Computed values

Compound & Symmetry & Theory & Result \\
\hline
Sc$_3$PdCu$_2$Al$_3$ & P$\bar{6}$2m, hexagonal & r²SCAN & ε$_2$ at 3 eV excluding the intraband (Drude) term 9.5; ε$_2$ at 5 eV excluding the intraband (Drude) term 9.9 \\
Rh2CoGe & I4/mmm & GGA-PBEsol & heat of formation -0.27 eV atom⁻¹ \\